DFT (PBE) gives Fe2Ni2Pt in P4/m a net moment of 7.36 μB/formula unit.
DFT (r2SCAN) gives HgMo7Si14N28 in P-6 a net moment of 0.00 μB/formula unit.
DFT (r2SCAN) gives Ni3Te4 in P-3m1 (remark: the magnetic order is undecided) a net moment of 0.00 μB/formula unit.
HSE06+D3 predicts that GaHgAgTe3 in Cc has a net moment of 0.00 μB/formula unit.
DFT (r2SCAN) predicts that ZrBa2TeO6 in R-3 has a net moment of 0.00 μB/formula unit.
hybrid DFT (HSE06) gives IrVO4 in Cmcm a net moment of 0.00 μB/formula unit.
DFT (PBE) gives MnMg2N3 in Cmc2_1 a net moment of 0.00 μB/formula unit.
r2SCAN+U gives FeMoO3 in P-1 a net moment of 0.00 μB/formula unit.
DFT (r2SCAN) predicts that Hf5Rh4Au2Sn6 in Cm has a net moment of 0.00 μB/formula unit.
DFT (PBEsol) gives Ba2KGe2Cl in Cmmm a net moment of 0.00 μB/formula unit.
DFT (r2SCAN) gives Be2BaN2 in I4/mcm a net moment of 0.00 μB/formula unit.
DFT (PBE) predicts that TaNbCo4 in P-6m2 (remark: another spin order may be lower) has a net moment of 1.28 μB/formula unit.